DFT (r2SCAN) gives CoMnSe4 (P2/m) a unit cell volume (Z = 1) of 119.5 Å³.

SevenNet-l3i5+D3(BJ) (machine-learned potential) gives ferroelectric NbLiO3 a unit-cell volume (hexagonal axes) of 323.0 Å³ and a number of atoms in the cell of 30.

PET-OMat-S (machine-learned potential) predicts that tetragonal Ta2SiN (P4/mmm) has a cell volume V (Z = 1) of 56.18 Å³.

hybrid DFT (HSE06) gives trigonal ScMnSb2 (P-3m1) a unit cell volume (Z = 1) of 96.99 Å³ and a volume per atom of 24.25 Å³.

DFT (r2SCAN) gives FeGa4 (Im-3m) a volume of the conventional unit cell (Z = 2) of 170.3 Å³.

PET-OMat-S (machine-learned potential) gives rhombohedral Pd3FeZr2 (R-3m) a cell volume V (hexagonal axes, Z = 3) of 303.8 Å³.

DFT (LDA) gives monoclinic Ru3CoGeSi3 (Pm) a unit cell volume of 104.0 Å³ and a number of atoms in the cell of 8.

PET-OMat-S (machine-learned potential) gives orthorhombic PtPdScY (Amm2) a unit cell volume of 165.8 Å³ and a number of atoms in the cell of 8.

DFT (LDA) gives trigonal Zn3Pd2 (P-3m1) a conventional cell volume (Z = 1) of 74.79 Å³.

hybrid DFT (HSE06) gives Sr9P5N12 (P-1) a volume of the unit cell (52 atoms) of 814.8 Å³ and a volume per atom of 15.67 Å³.

DFT (r2SCAN) predicts that hexagonal Ru2Co15Lu2 (P6_3/mmc) has a cell volume (Z = 2) of 482.6 Å³ and a volume per atom of 12.70 Å³.

DFT-PBE predicts that monoclinic Ag3KSe2 (C2/m) has a conventional cell volume (24 atoms) of 596.9 Å³ and a volume per atom of 24.87 Å³.

DFT-PBEsol predicts that BiSeO (I4/mmm) has a cell volume of 243.0 Å³ and a number of formula units Z of 4.

DFT (LDA) gives orthorhombic ZnIrPt2 (Cmmm) a cell volume of 113.0 Å³ and a number of formula units Z of 2.

BEEF-vdW predicts that orthorhombic Zn4SeS2Te (Pmm2) (remark: doubtful: it relaxed to a cell whose proportions differ from the given one's by over 8%) has a unit cell volume of 203.2 Å³, a number of atoms in the cell of 8 and a volume per atom of 25.40 Å³.

DFT (r2SCAN) predicts that orthorhombic NiMnSc6 (Amm2) has a conventional cell volume of 3397 Å³ and a number of atoms in the cell of 160.

DFT (r2SCAN) gives chalcopyrite GaAgTe2 a conventional cell volume of 491.4 Å³ and a number of formula units Z of 4.

hybrid DFT (HSE06) predicts that rhombohedral Mg2Pb2S3Se (R-3m) has a cell volume (hexagonal axes) of 541.5 Å³ and a number of atoms in the cell of 24.

DFT (r2SCAN) gives orthorhombic InPtLa (Pnma) a unit-cell volume (12 atoms) of 287.3 Å³ and a volume per atom of 23.94 Å³.

r2SCAN+D4 predicts that monoclinic TlGaInSb3 (Cc) has a volume of the unit cell (24 atoms) of 798.0 Å³ and a volume per atom of 33.25 Å³.

DFT (LDA) predicts that MgCd4Zn3O8 (Pm) has a unit cell volume (16 atoms) of 212.4 Å³.

EAM (force field) predicts that tetragonal FeNi (P4/nmm) (remark: doubtful: it relaxed to a cell whose proportions differ from the given one's by over 8%) has a unit cell volume of 42.87 Å³, a number of atoms in the cell of 4 and a volume per atom of 10.72 Å³.

DFT (r2SCAN) predicts that tetragonal CdHg2CaF8 (I-4m2) has a cell volume V of 329.8 Å³, a number of formula units Z of 2 and a volume per atom of 13.74 Å³.

DFT-PBEsol predicts that Ni2CuAl (P4/mmm) has a volume of the conventional unit cell of 44.58 Å³ and a number of formula units Z of 1.